Computed values

Calculations on trigonal LaHfSbO6 (space group P312) with r²SCAN yield a ratio of bulk modulus to shear modulus of 2.44, a longitudinal sound velocity vL of 5.61 km s⁻¹, a sound velocity vT (shear mode) of 2.89 km s⁻¹, an average acoustic velocity of 3.24 km s⁻¹, a Debye characteristic temperature of 396 K and a minimum phonon thermal conductivity of 1.1 W/m-K.